First-principles data

crystal	space group	functional	remark	undoped conductivity over relaxation time (a, 300 K) [×10¹⁸ per Ω m s]	undoped conductivity over relaxation time (a, 600 K) [×10¹⁸ per Ω m s]	undoped conductivity over relaxation time (a, 900 K) [×10¹⁸ per Ω m s]	undoped conductivity over relaxation time (c, 300 K) [×10¹⁸ per Ω m s]	undoped conductivity over relaxation time (c, 600 K) [×10¹⁸ per Ω m s]	undoped conductivity over relaxation time (c, 900 K) [×10¹⁸ per Ω m s]
K-Tl compound KTl	P6₃/mmc	r²SCAN+SOC	The undoped crystal's own electrons and holes change the coefficient by 10 μV/K or more up to 10²⁰ per cm³ at 300 K, up to 10²⁰ at 600 K and up to 10²⁰ at 900 K, and the second set's often at heavier doping and lower temperature too. Those values, of which some even have their sign reversed, hang on the overlap, and on giving electrons and holes the same relaxation time. r2SCAN can close a real gap	4.4	11	18	0.55	2.4	6.3